Calculated properties

crystal & space group & functional & result \\
\hline
Ti5SbP2 & I4/mcm & r2SCAN & ΔE_hull 0.0 meV/atom; E_coh per atom 5.15 eV per atom; density of states at the Fermi level 0.46 per eV per atom; unrenormalised electronic heat capacity coefficient 8.64 mJ/(mol K²); density ρ 5.56 g/cm3; ΔE_f with SOC -1.058 eV per atom \\
V4Ga3 & I4/mmm & r2SCAN & ΔE_hull 75 meV/atom; E_coh per atom 4.11 eV per atom; density of states at the Fermi level 0.76 per eV per atom; unrenormalised electronic heat capacity coefficient 12.46 mJ/(mol K²); density ρ 6.77 g/cm3 \\
Zr4ZnGa & I422 & r2SCAN & ΔE_hull 17 meV/atom; E_coh per atom 4.87 eV per atom; density of states at the Fermi level 0.67 per eV per atom; unrenormalised electronic heat capacity coefficient 9.54 mJ/(mol K²); density ρ 6.87 g/cm3 \\
Al₄Cu₉La & I4/mcm & r2SCAN & ΔE_hull 0.0 meV/atom; E_coh per atom 4.13 eV per atom; density of states at the Fermi level 0.44 per eV per atom; unrenormalised electronic heat capacity coefficient 14.6 mJ/(mol K²); density ρ 6.81 g/cm3 \\
KCe2Te4Se2 & C2/m & r2SCAN+rVV10 & ΔE_hull 52 meV/atom; E_coh per atom 4.16 eV per atom; density of states at the Fermi level 0.79 per eV per atom; unrenormalised electronic heat capacity coefficient 16.74 mJ/(mol K²); density ρ 5.55 g/cm3; ΔE_f with SOC -1.384 eV per atom \\
InPd₈Ge₂ & C2/m & r2SCAN & ΔE_hull 68 meV/atom; E_coh per atom 4.33 eV per atom; density of states at the Fermi level 0.37 per eV per atom; unrenormalised electronic heat capacity coefficient 9.6 mJ/(mol K²); density ρ 10.49 g/cm3 \\
PtTiZr₂ & P4/mmm & r2SCAN & ΔE_hull 83 meV/atom; E_coh per atom 6.00 eV per atom; density of states at the Fermi level 0.78 per eV per atom; unrenormalised electronic heat capacity coefficient 7.32 mJ/(mol K²); density ρ 9.12 g/cm3; ΔE_f with SOC -0.562 eV per atom \\
Al₃Pt₂NiZr₃ & P6̄2m & r2SCAN & ΔE_hull 0.0 meV/atom; E_coh per atom 5.86 eV per atom; density of states at the Fermi level 0.24 per eV per atom; unrenormalised electronic heat capacity coefficient 4.95 mJ/(mol K²); density ρ 8.65 g/cm3; ΔE_f with SOC -0.987 eV per atom \\
Pt4GaSi & P4/mmm & r2SCAN & ΔE_hull 0.0 meV/atom; E_coh per atom 5.74 eV per atom; density of states at the Fermi level 0.14 per eV per atom; unrenormalised electronic heat capacity coefficient 1.92 mJ/(mol K²); density ρ 15.35 g/cm3; ΔE_f with SOC -0.662 eV per atom \\
AgYbSi & P6̄2m & r2SCAN & ΔE_hull 19 meV/atom; E_coh per atom 3.67 eV per atom; density of states at the Fermi level 1.74 per eV per atom; unrenormalised electronic heat capacity coefficient 12.33 mJ/(mol K²); density ρ 8.65 g/cm3; ΔE_f with SOC -0.506 eV per atom \\
CuZr₂As & Amm2 & r2SCAN & ΔE_hull 23 meV/atom; E_coh per atom 5.34 eV per atom; density of states at the Fermi level 0.55 per eV per atom; unrenormalised electronic heat capacity coefficient 5.20 mJ/(mol K²); density ρ 7.38 g/cm3 \\
ScY₃La & C2/c & r2SCAN & ΔE_hull 91 meV/atom; E_coh per atom 3.97 eV per atom; density of states at the Fermi level 0.88 per eV per atom; unrenormalised electronic heat capacity coefficient 10.35 mJ/(mol K²); density ρ 4.59 g/cm3 \\